1. MnFe3O5 (Cmcm): DFT-r2SCAN average part of the total spin magnetisation attributed to each Mn site 4.59 μB